Simulation summary

La2Pd6B (R-3m, no. 166)
functional: DFT-r2SCAN
density of electronic states at εF: 0.26 per eV per atom